Simulation summary

r2SCAN meta-GGA predicts that Ti6NiAg3Al2 (space group I4mm) (remark: doubtful: the cells may be in different spin or electronic states, so their differences needn't come from the stated change) has a mixing enthalpy with respect to P4/mmm Ti₃Ni₂Al and P4/mmm Ti₃Ag₂Al of 54.47 meV atom⁻¹.
r2SCAN+rVV10 predicts that Y5Zn2Te2 (space group Cmcm) has a total spin mag. moment incl. SO coupling of 0.79 μB per formula unit.
r2SCAN meta-GGA gives LiAg₂PaS₄ (space group P2/m) a b-axis electron effective mass of 3.1 m_e, an effective mass of electrons in the [101] direction of 4.2 m_e and an effective mass of electrons in the [101̄] direction of 33 m_e.
r2SCAN meta-GGA predicts that FeCu₄Zn₅ (space group P4/mmm) has an unscreened Drude ħω_p of 7.78 eV, a minimum unscreened ħω_p over polarizations of 7.47 eV, an energy of the lowest-lying plasmon of 12.86 eV, a plasmonic quality factor −ε1/ε2 at 633 nm of 1.1, a solar absorptance αs (opaque) of 24 % and a visible transmittance T_vis at a film thickness of 10 nm of 35 %.
r2SCAN meta-GGA gives CoRh₂Al₈ (space group Immm) an absorption cross section per unit volume of a small sphere in water from 400 to 700 nm of 11 μm²/μm³ and an absorption cross section per unit volume of a small sphere in water from 700 to 1350 nm of 5.8 μm²/μm³.
r2SCAN+rVV10 predicts that KUI6 (space group C2/m) has a U-projected spin moment magnitude from a calculation with spin-orbit coupling of 1.29 μ_B.
r2SCAN meta-GGA predicts that marcasite-type ruthenium diantimonide has a hole effective mass along the b axis of 0.36 m_e, an a-axis hole mass mh,a of 0.39 m_e and a hole eff. mass (c direction) of 0.67 m_e.
HSE06 hybrid DFT predicts that Rb7InGe8Te12 (space group R3) has a theoretical direct band gap of 1.96 eV and a theoretical E_gap with SO coupling of 1.86 eV.
HSE06 hybrid DFT gives Cs2PuI2Cl4 (space group I4/mmm) a theoretical band-gap energy of 1.97 eV.
r2SCAN+rVV10 predicts that C₆H₇N₃OS (space group P1̄) has a distance to the convex hull of 210 meV atom⁻¹, an atomization energy per atom of 4.74 eV atom⁻¹ and a ρ of 1.68 g/cm3.
r2SCAN+rVV10 gives NiInHfTe₃ (space group P2₁/m) a plasma frequency of 1.96 eV, a r.m.s. Fermi speed of 2.98 ×10⁵ m/s, an interconnect figure of merit ρλ of 41.0 ×10⁻¹⁶ Ω m², a minimum unscreened plasma frequency of 1.21 eV, a largest principal plasma frequency of 2.87 eV and a ρ × λ (best axis) of 19.4 ×10⁻¹⁶ Ω m².
r2SCAN meta-GGA predicts that MnRhPt₃ (space group Cmcm) has a plasma frequency of 3.96 eV, a r.m.s. Fermi speed of 3.14 ×10⁵ m/s, an interconnect figure of merit ρλ of 11.3 ×10⁻¹⁶ Ω m², a minimum unscreened plasma frequency of 2.69 eV, a largest principal plasma frequency of 4.58 eV and a ρ × λ (best axis) of 8.72 ×10⁻¹⁶ Ω m².
r2SCAN+rVV10 gives CuInSn₂SiN₄ (space group P2₁/c) a theoretical direct band gap of 1.27 eV.
r2SCAN+rVV10 predicts that TiV₃S₂Se₄Te₂ (space group P3m1) has a density of states within about 0.4 eV of the Fermi energy of 0.409 states/eV per atom, a spin polarization near EF of 17.80 % and a maximum spin magnetic moment on a single atom of 1.205 μ_B.
r2SCAN meta-GGA gives YBi₂O₄Cl (space group P4/mmm) (temperature: 600 K) a phononic part of the thermal conductivity of 3.6 W m⁻¹ K⁻¹, a monoisotopic lattice thermal conductivity of 3.6 W m⁻¹ K⁻¹, a κ_lat (grain size 100 nm) of 3.0 W m⁻¹ K⁻¹, a thermal diffusivity of the lattice of 1.5 mm²/s, an isochoric volumetric heat capacity of 2.37 MJ/(m³ K) and a heat-capacity-weighted anharmonic phonon linewidth as a percentage of frequency of 6.3.
r2SCAN meta-GGA gives Ce5Si3 (space group I4/mcm) a ρ of 6.52 g/cm3. Measurements on it find a density of 6.079 g/cm³ (X-ray).
r2SCAN with HSE06 band edges predicts that a substitutional La impurity at the Ba site in BT2 (space group Pnma) (remark: further charges may be stable) has a (0/+) thermodynamic transition level above the valence band edge of 4.00 eV and a (0/+) thermodynamic transition level below the conduction band edge of 0.54 eV.
r2SCAN meta-GGA gives YCrGe₃ (space group P6₃/mmc) a compression modulus of 86 GPa.
r2SCAN+rVV10 gives Ag2TiTe3 (space group C2/m) a C11 of 85.8 GPa, a C12 of 33.3 GPa, a C13 of 20.2 GPa, a C22 of 71.6 GPa, a C23 of 32.9 GPa and a C33 of 66.6 GPa.
r2SCAN meta-GGA gives Ag₆Zn₃Ga₂ (space group P1̄) an enthalpy of formation of 0.00 eV atom⁻¹.
r2SCAN meta-GGA predicts that the (210) surface of NaCl-type strontium monoxide (terminated by half a plane of SrO over SrO, from the bulk band edges) has a surface ionization energy of 3.91 eV.
r2SCAN meta-GGA predicts that Se substituting for Bi (12-fold site) in Ba5Bi2O2 (space group P4/mmm) (1 in 8) (remark: doubtful: the moment doesn't fit the electron count, so bands are partly filled on this k-mesh) has a M_tot per cell of 0.750 μ_B and a maximum spin magnetic moment on a single atom of 0.021 μ_B.
r2SCAN shifted to the HSE06 gap predicts that Na₂CuF₆ (space group P2₁/c) has a refractive index for 589 nm light polarised at an angle of 12° to the a-axis of 1.78, a refractive index at 589 nm for light polarized along b of 1.82 and a n(589 nm) at 19° from c of 1.94.
r2SCAN with HSE06's shift predicts that amorphous Si49N20H17C14 at 2.000 g/cm³ (remark: a learned potential made the glass; this method failed a lab check: refractive index) has a n at 633 nm of 2.493.